Simulation summary

TiNbP2 (titanium niobium phosphide) (P-3m1) was studied in r2SCAN, where its plasma frequency equals 2.88 eV, its rms Fermi velocity equals 2.84 ×10⁵ m/s, its resistivity times mean free path equals 19.1 ×10⁻¹⁶ Ω m², its lowest plasma frequency equals 2.17 eV, its highest plasma frequency equals 3.18 eV and its resistivity times mean free path along best axis equals 16.0 ×10⁻¹⁶ Ω m².